Computed values

formula; space group; system; theory; result
BaSbF₅; No. 57; mobile electrons; HSE06 with spin–orbit coupling; "S (300 K, doping 1e+18 cm⁻³) -473 μV K⁻¹; S (300 K, doping 1e+19 cm⁻³) -281 μV K⁻¹; S (300 K, doping 1e+20 cm⁻³) -138 μV K⁻¹; S (300 K, doping 1e+21 cm⁻³) -50 μV K⁻¹"
Hf₂TeS₆; No. 12; mobile electrons; HSE06 with spin–orbit coupling; "S (300 K, doping 1e+18 cm⁻³) -516 μV K⁻¹; S (300 K, doping 1e+19 cm⁻³) -318 μV K⁻¹; S (300 K, doping 1e+20 cm⁻³) -126 μV K⁻¹; S (300 K, doping 1e+21 cm⁻³) -43 μV K⁻¹"
inverse spinel magnesium gallate; No. 91; mobile electrons; r2SCAN with spin–orbit coupling; "S (300 K, doping 1e+18 cm⁻³) -340 μV K⁻¹; S (300 K, doping 1e+19 cm⁻³) -157 μV K⁻¹; S (300 K, doping 1e+20 cm⁻³) -43 μV K⁻¹"
GeSiS₃; No. 14; hole transport; HSE06 with spin–orbit coupling; "S (300 K, doping 1e+18 cm⁻³) 643 μV K⁻¹; S (300 K, doping 1e+19 cm⁻³) 445 μV K⁻¹; S (300 K, doping 1e+20 cm⁻³) 250 μV K⁻¹; S (300 K, doping 1e+21 cm⁻³) 89 μV K⁻¹"
BiIrS; No. 198; mobile electrons; HSE06 with spin–orbit coupling; "S (300 K, doping 1e+18 cm⁻³) -546 μV K⁻¹; S (300 K, doping 1e+19 cm⁻³) -351 μV K⁻¹; S (300 K, doping 1e+20 cm⁻³) -182 μV K⁻¹; S (300 K, doping 1e+21 cm⁻³) -91 μV K⁻¹"
CuGeON; No. 26; mobile electrons; r2SCAN with spin–orbit coupling; "S (300 K, doping 1e+18 cm⁻³) -412 μV K⁻¹; S (300 K, doping 1e+19 cm⁻³) -220 μV K⁻¹; S (300 K, doping 1e+20 cm⁻³) -72 μV K⁻¹"
In₇GaP₈; No. 216; mobile electrons; r2SCAN with spin–orbit coupling; "S (300 K, doping 1e+18 cm⁻³) -198 μV K⁻¹; S (300 K, doping 1e+19 cm⁻³) -66 μV K⁻¹"
Bi₆SeO₁₂; No. 148; hole transport; r2SCAN with spin–orbit coupling; "S (300 K, doping 1e+18 cm⁻³) 652 μV K⁻¹; S (300 K, doping 1e+19 cm⁻³) 455 μV K⁻¹; S (300 K, doping 1e+20 cm⁻³) 262 μV K⁻¹; S (300 K, doping 1e+21 cm⁻³) 102 μV K⁻¹"